First-principles data

K2LiF3 [C2/c]
functional: HSE06
volume of the unit cell: 391.7 Å³
number of formula units Z: 4

AlAuTi [No. 216]
functional: PET-OMAD-S (machine-learned potential)
volume of the unit cell (12 atoms): 220.9 Å³